First-principles data

Ag₃Ca₂Ga in No. 8
functional: r²SCAN
reflectance (450 nm): 65 %
reflectance (550 nm): 69 %
reflectance (633 nm): 67 %
reflectance (650 nm): 67 %